HSE06 run on In4NPSb2 [I-4] finished: unit-cell volume = 421.0 Å³, number of formula units Z = 2
r²SCAN run on Ti3WAu2 [P4/mmm] finished: unit-cell volume (Z = 1) = 100.4 Å³